Computed values

Compound; Symmetry; Method; avg. Bader charge (Sc) [e]; avg. Bader charge (Zr) [e]; avg. Bader charge (Pd) [e]
Sc2ZrPd3; Cmmm; DFT (r2SCAN); 1.60; 1.57; -1.59